DFT results

Formula; Space group; Case; Functional; Result
AlGeTa; #107; lattice fixed to that of WAlGe; DFT (LDA); "near-Fermi-level density of states (DOS, window half-width ≈ 0.2 eV) 0.778 states/eV per atom; mean Fermi speed 3.665 10⁵ m/s"
vanadium(II) oxide; #129; -; DFT (r2SCAN); "near-Fermi-level density of states (DOS, window half-width ≈ 0.2 eV) 0.628 states/eV per atom; mean Fermi speed 4.088 10⁵ m/s"
AlPt₄Ti; #65; lattice fixed to that of TiCu₄Al; r2SCAN+SOC; near-Fermi-level density of states (DOS, window half-width ≈ 0.2 eV) 0.545 states/eV per atom
Fe₅Sn; #123; -; r2SCAN+SOC; "near-Fermi-level density of states (DOS, window half-width ≈ 0.2 eV) 0.601 states/eV per atom; maximum spin magnetic moment on a single atom 2.889 μ_B; maximum absolute local orbital moment 0.063 μ_B"
A15 AuV₃; -; -1% strain applied along the [001] axis; DFT (PBEsol); "near-Fermi-level density of states (DOS, window half-width ≈ 0.2 eV) 1.749 states/eV per atom; E_strained − E_unstrained 1.364 meV/atom; uniaxial tensile stress (negative in compression) -3.201 GPa"
AuTa₄; #69; ε_biax = -1% in the (010) plane; DFT (r2SCAN); "near-Fermi-level density of states (DOS, window half-width ≈ 0.2 eV) 0.846 states/eV per atom; E_strained − E_unstrained 3.652 meV/atom; average in-plane stress (σ_xx + σ_yy)/2 (tensile > 0) -3.379 GPa"
SiTe₃Tl; #12; -; DFT (LDA); near-Fermi-level density of states (DOS, window half-width ≈ 0.2 eV) 0.431 states/eV per atom
MgSn₂; #15; -; N12; near-Fermi-level density of states (DOS, window half-width ≈ 0.2 eV) 0.462 states/eV per atom
Mg₂N₄TaV; #10; lattice fixed to that of Mg₂TiTaN₄; DFT (PBEsol); "near-Fermi-level density of states (DOS, window half-width ≈ 0.2 eV) 0.373 states/eV per atom; spin polarization P close to the Fermi level 45.74 %; maximum spin magnetic moment on a single atom 1.003 μ_B"
(100)-oriented AlCoTi surface; #107; 5.6 Å thick; DFT (PBEsol); "near-Fermi-level density of states (DOS, window half-width ≈ 0.2 eV) 0.923 states/eV per atom; spin polarization P close to the Fermi level 28.42 %; maximum spin magnetic moment on a single atom 0.623 μ_B"
GeMo₂Si; #65; -; WC; "near-Fermi-level density of states (DOS, window half-width ≈ 0.2 eV) 0.852 states/eV per atom; mean Fermi speed 5.107 10⁵ m/s"
CInTiW; #186; -; LDA (VWN); near-Fermi-level density of states (DOS, window half-width ≈ 0.2 eV) 0.415 states/eV per atom